Computed values

- GePN3 in Cc: AFQMC on cohesion (with the RPA's size correction) AFQMC atomization energy per atom 4.668 eV/atom, relative correlation contribution to the cohesive energy 51 %
- HgLiNaO2 in P4/nmm: AFQMC on cohesion (with the RPA's size correction) AFQMC atomization energy per atom 3.02 eV/atom, relative correlation contribution to the cohesive energy 49 %
- AlGaN2 in P3m1: AFQMC on cohesion (with the RPA's size correction) AFQMC atomization energy per atom 5.206 eV/atom, relative correlation contribution to the cohesive energy 39 %